DFT results

| formula | symmetry | theory | result |
|---|---|---|---|
| AlCu₄Sc | F4̄3m, cubic | PBEsol | conventional cell volume 323.0 Å³; number of formula units Z 4 |
| Be₄ZnO₅ | Cmc2₁, orthorhombic | r²SCAN | conventional cell volume (Z = 4) 307.2 Å³; volume per atom 7.680 Å³ |